Crystal, Symmetry, Functional, Total magnetic moment per formula unit [μB]
Sc2WTe5, P312, r²SCAN+rVV10, 0.00
K3Al2H6F3, P63/m, r²SCAN+rVV10, 0.00
Mo2Ir2N, P63/mmc, r2SCAN meta-GGA, 0.00
Pb2HfZrO6, Cm, r2SCAN meta-GGA, 0.00
Li2AlNbO4, P63/mmc, r2SCAN meta-GGA, 0.00
TiMoP4, Cm, r2SCAN meta-GGA, 0.00
Sc2FeCo3, P63/mmc, DFT (PBEsol), 4.04
Sc5Pb3, P63/mcm, rVV10, 0.00